Simulation summary

## Pb2Sn3Te5 (space group R3m)
DFT (r2SCAN) results
net magnetic moment: 0.00 μB/formula unit

## BaMgThO4 (space group Cmc21)
DFT (r2SCAN) results
net magnetic moment: 0.00 μB per formula unit

## monoclinic Cs2Ag2F9 (space group C2/m)
r2SCAN+rVV10 results
remark: the magnetic order is undecided
magnetic moment: 1.00 μB per formula unit

## V(CO3)2 (space group I-42d)
r2SCAN+U results
total spin moment: 0.00 μB per formula unit

## Fe6GaIn (space group P4/mmm)
DFT-PBEsol results
remark: another spin order may be lower
total spin moment per formula unit: 13.90 μB

## orthorhombic Pd3Pb2As (space group Cmc21)
DFT (r2SCAN) results
magnetic moment: 0.00 μB per formula unit

## trigonal Zr2Au2N (space group P-3m1)
DFT (r2SCAN) results
net moment: 0.00 μB/formula unit

## rhombohedral WCo3 (space group R-3m)
DFT-PBEsol results
remark: another spin order may be lower
net moment per formula unit: 0.60 μB